Compound; Symmetry; Functional; Result
orthorhombic In5SbAs4; Imm2; r²SCAN; "unit cell volume 595.4 Å³; number of formula units Z 2"
orthorhombic SrO2 (strontium peroxide); Immm; vdW-DF2; "cell volume (Z = 2) 97.90 Å³; volume per atom 16.32 Å³"